Q: What does DFT-HSE06 give for orthorhombic CaCd2O3 [Cmcm, orthorhombic]?
A: The theoretical E_g (direct) is 2.75 eV.

Q: What does r2SCANh give for monoclinic Na5Cu3Ti4O12 [C2/m, monoclinic]?
A: The theoretical E_g (direct) is 2.47 eV, the mass density is 4.23 g/cm3 and the signed distance to the hull of all other phases (positive above) is 13 meV per atom.

Q: What does DFT-HSE06 give for YWB4 [Pbam]?
A: The theoretical E_g (direct) is 0.55 eV, the theoretical band gap with SOC is 0.44 eV and the theoretical SOC-corrected minimum direct gap is 0.56 eV.

Q: What does DFT-HSE06 give for C16H14Ag2CuN6 [C2/c]?
A: The theoretical E_g (direct) is 2.98 eV.

Task: estimate the rVV10 result for monoclinic Ba2CuTeO6 [C2/m, monoclinic].
Answer: theoretical E_g (direct) 0.85 eV

Q: What does DFT-r2SCAN give for LiCdBO3 [P-6]?
A: The theoretical E_g (direct) is 3.05 eV.

Q: What does DFT-HSE06 give for monoclinic RaZr(PO4)2 [C2/m, monoclinic]?
A: The theoretical E_g (direct) is 6.23 eV, the theoretical band gap with SOC is 6.15 eV and the theoretical SOC-corrected minimum direct gap is 6.21 eV.

Task: estimate the DFT-HSE06 result for monoclinic CuSeF [C2/m, monoclinic].
Answer: theoretical E_g (direct) 1.37 eV